CuAl2Se4 (Fd-3m) by WC => unit cell volume (Z = 8) 1160 Å³
La3Y3Au4Zn2 (I4/mmm, no. 139) by HSE06 hybrid DFT => cell volume V 604.0 Å³, number of formula units Z 2, volume per atom 25.17 Å³
Zn2NBr (Pnma, no. 62) by r2SCAN+rVV10 => cell volume V 284.6 Å³, number of atoms in the cell 16
YCu6In6 (Immm, no. 71) by r2SCAN meta-GGA => unit cell volume (Z = 2) 452.9 Å³, volume per atom 17.42 Å³